IrPtCa2O6 (C2/m) by DFT (r2SCAN) → energy of formation -1.85 eV per atom
CuAg8F6 (P-1) by DFT (r2SCAN) → magnetisation 0.050 T, spin polarisation at Fermi level -9 %